Simulation summary

formula & symmetry & case & method & PBEsol decomposition energy ΔE$_{decomp}$ (compound minus competing-phase mixture) [meV atom⁻¹] \\
\hline
V3PN & Cmcm & compare: mixture & PBEsol against the same mixture relaxed again & 3 \\
CaScS2 & R-3m & compare: mixture & PBEsol against the same mixture relaxed again & 40 \\